First-principles data

corundum-type Ga2O3
functional: GFN1-xTB (tight binding)
volume of the conventional unit cell (hexagonal axes): 312.6 Å³
number of atoms in the cell: 30